DFT results

compound  symmetry  system  functional  median mean free path of heat carriers [nm]  median speed of heat-carrying phonons [km s⁻¹]  κ-weighted median phonon relaxation time [ps]
GdO$_{2}$Rb  R$\bar{3}$m  temperature: 600 K  r2SCAN  7.4  2.5  3.3